| formula | space group | theory | remark | result |
|---|---|---|---|---|
| Fe2CoAl | P4/mmm | DFT-PBE | another spin order may be lower | net magnetic moment 5.92 μB/formula unit |
| SrMoO3 | Pm-3m | DFT-PBE | - | magnetic moment 0.00 μB/formula unit |